Calculated properties

Calculations on La16AgIn15O48 (P-1) with r2SCANh yield a calculated density of 7.16 g/cm³.